SevenNet-0 (machine-learned potential) run on Bi₇Al₃Tl₂In₂ in R3m, rhombohedral finished: GH = 8.03 GPa, Hill-averaged Young's modulus = 22.17 GPa, elastic stiffness c11 = 43.03 GPa, elastic stiffness c12 = 26.16 GPa, elastic stiffness c13 = 24.14 GPa, elastic stiffness c33 = 43.53 GPa
MACE-MPA-0 (machine-learned potential) run on Mn₃Ti₃O in P3̄1m, trigonal, superlattice period 2 + 2 finished: GH = 30.46 GPa, Hill-averaged Young's modulus = 82.50 GPa, elastic stiffness c11 = 130.9 GPa, elastic stiffness c12 = 78.46 GPa, elastic stiffness c13 = 65.29 GPa, elastic stiffness c33 = 171.6 GPa
PET-OMAD-S (machine-learned potential) run on Ga₂Cu₂ScMg in P3̄m1, trigonal finished: GH = 48.25 GPa, Hill-averaged Young's modulus = 120.8 GPa, elastic stiffness c11 = 183.3 GPa, elastic stiffness c12 = 58.69 GPa, elastic stiffness c13 = 38.63 GPa, elastic stiffness c33 = 114.9 GPa
PET-OMat-S (machine-learned potential) run on SnHgSeTe in P3m1, trigonal finished: GH = 5.47 GPa, Hill-averaged Young's modulus = 15.33 GPa, elastic stiffness c11 = 43.93 GPa, elastic stiffness c12 = 39.44 GPa, elastic stiffness c13 = 14.45 GPa, elastic stiffness c33 = 28.57 GPa
PET-MAD-S 1.6 (machine-learned potential) run on AlInBAs₃ in P3m1, trigonal, P3m1 chemical order, 50% hetero-pairs finished: GH = 42.08 GPa, Hill-averaged Young's modulus = 106.0 GPa, elastic stiffness c11 = 125.7 GPa, elastic stiffness c12 = 42.45 GPa, elastic stiffness c13 = 39.77 GPa, elastic stiffness c33 = 170.2 GPa
EAM (force field) run on Ni₇Co in P6̄m2, hexagonal finished: GH = 72.84 GPa, Hill-averaged Young's modulus = 189.9 GPa, elastic stiffness c11 = 298.4 GPa, elastic stiffness c12 = 140.8 GPa, elastic stiffness c13 = 82.48 GPa, elastic stiffness c33 = 259.4 GPa
HSE12 run on FeVF₆ in R3̄, rhombohedral finished: GH = 37.02 GPa, Hill-averaged Young's modulus = 73.29 GPa, elastic stiffness c11 = 67.75 GPa, elastic stiffness c12 = -27.97 GPa, elastic stiffness c13 = 19.45 GPa, elastic stiffness c33 = 94.66 GPa
PET-OMat-S (machine-learned potential) run on MoPd6Al in P4/mmm finished: GH = 74.49 GPa, Hill-averaged Young's modulus = 194.8 GPa, elastic stiffness c11 = 246.5 GPa, elastic stiffness c12 = 129.1 GPa, elastic stiffness c13 = 131.9 GPa, elastic stiffness c33 = 238.6 GPa
PET-MAD-S 1.6 (machine-learned potential) run on GaAuSTe in Cc, monoclinic finished: GH = 12.40 GPa, Hill-averaged Young's modulus = 31.81 GPa, VRH Poisson's ratio = 0.282, polycrystalline longitudinal sound velocity = 2.458 km/s, polycrystalline shear wave velocity = 1.353 km/s, θD^el = 151.3 K
PBEsol run on vanadium nitride (VN) in I4₁md, tetragonal finished: GH = 295.8 GPa, Hill-averaged Young's modulus = 698.4 GPa, elastic stiffness c11 = 832.6 GPa, elastic stiffness c12 = 151.9 GPa, elastic stiffness c13 = 153.8 GPa, elastic stiffness c33 = 703.3 GPa; vs measured: VN (NaCl type, Fm-3m): shear modulus 142 GPa; VN (cubic, Fm-3m): Young's modulus 380 GPa (298 K)
MACE-MPA-0+D3(BJ) (machine-learned potential) run on Ga₄PbCa₃O₁₀ in P1, triclinic finished: GH = 54.53 GPa, Hill-averaged Young's modulus = 142.9 GPa, highest Gamma-point phonon wavenumber of the calculated cell = 685.4 1/cm, energy relative to the composition-weighted average of Ca₂Ga₂O₅ and Pb₂Ga₂O₅ in their Ima2 forms = 2.088 meV/atom, VRH Poisson's ratio = 0.311, polycrystalline longitudinal sound velocity = 5.971 km/s
PET-MAD-S 1.6 (machine-learned potential) run on rock-salt gallium phosphide finished: GH = 54.72 GPa, Hill-averaged Young's modulus = 138.3 GPa, elastic stiffness c11 = 182.2 GPa, elastic stiffness c12 = 55.45 GPa, elastic stiffness c44 = 49.62 GPa, VRH Poisson's ratio = 0.264; vs measured: GaP (F-43m): shear modulus 56.5 GPa, Poisson's ratio 0.31 (single crystal); GaP (zincblende, F-43m): Young's modulus 142.9 GPa (isotropic polycrystal average)